Calculated properties

compound & space group & functional & remark & formation energy [eV per atom] \\
\hline
Cd$_{3}$SnSe$_{4}$ & No. 139 & DFT-LDA & doubtful: it includes the strain energy of another functional's geometry & -0.50 \\
Th$_{3}$Y$_{4}$KAs$_{6}$Te$_{2}$ & No. 166 & DFT (r2SCAN) & - & -1.68 \\